Simulation summary

CaHf4Se8 (space group R-3m), (0001) surface
functional: r²SCAN
surface energy: 0.33 J m-2

IrCu4Zn4 (space group I4/mmm)
functional: r²SCAN
L* value: 85
redness (a*): -2
colour coordinate b*: 8
chroma C*: 8